DFT results

[r²SCAN+rVV10] Bi2La5Sb2 [No. 64]: plasma frequency = 1.69 eV, rms Fermi velocity = 2.04 ×10⁵ m/s, resistivity times mean free path = 37.7 ×10⁻¹⁶ Ω m², lowest plasma frequency = 1.51 eV, highest plasma frequency = 1.81 eV, resistivity times mean free path along best axis = 33.5 ×10⁻¹⁶ Ω m²
[r2SCAN] CuY4C2S [No. 187]: plasma frequency = 2.05 eV, rms Fermi velocity = 3.41 ×10⁵ m/s, resistivity times mean free path = 39.8 ×10⁻¹⁶ Ω m², lowest plasma frequency = 1.30 eV, highest plasma frequency = 2.34 eV, resistivity times mean free path along best axis = 30.8 ×10⁻¹⁶ Ω m²
[r²SCAN+rVV10] WNi2Se4 [No. 121]: plasma frequency = 1.53 eV, rms Fermi velocity = 1.76 ×10⁵ m/s, resistivity times mean free path = 41.0 ×10⁻¹⁶ Ω m², lowest plasma frequency = 0.20 eV, highest plasma frequency = 1.87 eV, resistivity times mean free path along best axis = 27.5 ×10⁻¹⁶ Ω m²
[r2SCAN] CoTaTi4 [No. 65]: plasma frequency = 3.34 eV, rms Fermi velocity = 2.66 ×10⁵ m/s, resistivity times mean free path = 12.8 ×10⁻¹⁶ Ω m², lowest plasma frequency = 2.86 eV, highest plasma frequency = 3.94 eV, resistivity times mean free path along best axis = 9.41 ×10⁻¹⁶ Ω m²
[r2SCAN] Mn2ScB6 [No. 71]: plasma frequency = 2.76 eV, rms Fermi velocity = 3.45 ×10⁵ m/s, resistivity times mean free path = 23.9 ×10⁻¹⁶ Ω m², lowest plasma frequency = 2.40 eV, highest plasma frequency = 2.93 eV, resistivity times mean free path along best axis = 19.6 ×10⁻¹⁶ Ω m²
[r2SCAN] YNi2Ga [Pmma]: plasma frequency = 4.24 eV, rms Fermi velocity = 4.71 ×10⁵ m/s, resistivity times mean free path = 13.6 ×10⁻¹⁶ Ω m², lowest plasma frequency = 3.78 eV, highest plasma frequency = 4.73 eV, resistivity times mean free path along best axis = 10.6 ×10⁻¹⁶ Ω m²
[r2SCAN] Ga4Ir3RhY2 [No. 115]: plasma frequency = 4.06 eV, rms Fermi velocity = 5.16 ×10⁵ m/s, resistivity times mean free path = 16.1 ×10⁻¹⁶ Ω m², lowest plasma frequency = 3.24 eV, highest plasma frequency = 4.42 eV, resistivity times mean free path along best axis = 13.4 ×10⁻¹⁶ Ω m²
[r²SCAN+rVV10] IrBa4I2Br [No. 10]: plasma frequency = 2.23 eV, rms Fermi velocity = 3.71 ×10⁵ m/s, resistivity times mean free path = 38.4 ×10⁻¹⁶ Ω m², lowest plasma frequency = 0.89 eV, highest plasma frequency = 3.46 eV, resistivity times mean free path along best axis = 16.5 ×10⁻¹⁶ Ω m²
[r2SCAN] InZn3Zr12 [No. 123]: plasma frequency = 3.20 eV, rms Fermi velocity = 3.13 ×10⁵ m/s, resistivity times mean free path = 16.1 ×10⁻¹⁶ Ω m², lowest plasma frequency = 3.19 eV, highest plasma frequency = 3.20 eV, resistivity times mean free path along best axis = 15.7 ×10⁻¹⁶ Ω m²
[r²SCAN+rVV10] Mg2La2Sb3 [No. 12]: plasma frequency = 1.72 eV, rms Fermi velocity = 2.38 ×10⁵ m/s, resistivity times mean free path = 45.1 ×10⁻¹⁶ Ω m², lowest plasma frequency = 1.13 eV, highest plasma frequency = 2.24 eV, resistivity times mean free path along best axis = 27.2 ×10⁻¹⁶ Ω m²
[r2SCAN] Ag6Zn6Ga [P6/mmm]: plasma frequency = 5.60 eV, rms Fermi velocity = 8.74 ×10⁵ m/s, resistivity times mean free path = 15.2 ×10⁻¹⁶ Ω m², lowest plasma frequency = 5.46 eV, highest plasma frequency = 5.88 eV, resistivity times mean free path along best axis = 15.1 ×10⁻¹⁶ Ω m²